r²SCAN gives Ag₂CdSiSTe₃ (P1) (P1 order with 67% unlike pairs) an E − E(Cm order, 67% unlike pairs) of -7.039 meV atom⁻¹.